Computed values

double perovskite Ca₂ScSbO₆, scandium on the calcium site, at the allowed chemical potentials that minimize its formation energy by r²SCAN with HSE06 band edges (remark: further charges may be stable) → formation energy with Fermi level in mid gap 0.43 eV
KBa₂MnCl₈ (P-1) by r²SCAN+U+rVV10 → effective density of valence states at 300 K 1.5e+20 per cm³, distance to the next valence band of its spin 0.03 eV, distance to the valence top of the other spin 0.12 eV
NbRh₂ (P6₃/mmc) by HSE06 → lowest optical phonon at the zone centre (negative if imaginary) -50.42 cm⁻¹
RbGe₃NbO₉ (P-6c2) by r2SCAN → strongest infrared line 716 cm-1, strongest infrared line's intensity 4123 km/mol, total infrared intensity 13499 km/mol, highest polar longitudinal frequency 926 cm-1
Na₂BiNpO₆ (P2₁/c) by r2SCAN → field gradient Vzz (Na) -0.77 ×10²¹ V/m², field gradient's asymmetry (Na) 0.20, quadrupole coupling size (Na) 1.95 MHz, highest NQR line (Na) 0.980 MHz, field gradient Vzz (Bi) -5.13 ×10²¹ V/m², field gradient's asymmetry (Bi) 0.88
antiperovskite Ti₃TlC by r2SCAN → absorption of a small sphere in water (400 to 700 nm) 11 μm²/μm³, absorption of a small sphere in water (700 to 1350 nm) 4.8 μm²/μm³
Tl₂SeBr₆ (P2₁/c) by r²SCAN+rVV10 → mean Bader basin volume (Tl) 31.0 Å³, mean Bader basin volume (Se) 15.6 Å³, mean Bader basin volume (Br) 32.7 Å³
HfSnS₄ (P2/m), 600 K by r²SCAN+rVV10 → median speed (heat carriers along the worst direction) 1.3 km/s, median lifetime (heat carriers along the worst direction) 23 ps
LiAgGa₂S₄ (I-42m), ε_biax = +2.4% in the (001) plane by PBEsol → energy relative to the unstrained cell 5.668 meV/atom, mean in-plane stress, positive in tension 1.869 GPa
Sr3Zn3Al8 (Immm) by r2SCAN → states at the Fermi level 0.37 per eV per atom
V4InGaN2 (P-6m2) by r2SCAN → mean Bader charge (V) 1.21 e, mean Bader charge (In) -0.56 e, mean Bader charge (Ga) -0.72 e, mean Bader charge (N) -1.77 e
CdHgZn2S4 (I-42m) by Stillinger-Weber (force field) (remark: without LO-TO splitting) → highest zone-center phonon 445 cm-1
MgBi₄O₈ (P-1), ε_biax = +2% in the (001) plane by r2SCAN → lowest optical phonon at the zone centre (negative if imaginary) 43.43 cm⁻¹
Ca2Pd2AgIn5 (P4/mbm) by r2SCAN → field gradient Vzz (Ca) -3.41 ×10²¹ V/m², field gradient's asymmetry (Ca) 0.13, quadrupole coupling size (Ca) 3.36 MHz, highest NQR line (Ca) 0.719 MHz
Ti₂Co₂Au (P4/mbm) by r²SCAN + SOC → orbital moments (spins along a, Ti) -0.003 μB
C12H16NiO2Se8 (P-1) by rVV10 (remark: doubtful: the gap is so narrow that the bands may be inverted) → electron effective mass 1.57 m_e